First-principles data

formula	symmetry	functional	result
intermetallic Nb4Re	I4/m	PET-OMat-S (machine-learned potential)	unit-cell volume (10 atoms) 175.2 Å³
Y2GeMoS8	I-4m2	DFT (PBEsol)	volume of the unit cell (24 atoms) 581.7 Å³
Cs2CrO4	P21/m	r2SCAN meta-GGA	unit cell volume 340.3 Å³; number of atoms in the cell 14; volume per atom 24.31 Å³
intermetallic Ca2Ni3Au	R-3m	HSE06 hybrid DFT	unit cell volume (hexagonal axes, 18 atoms) 301.6 Å³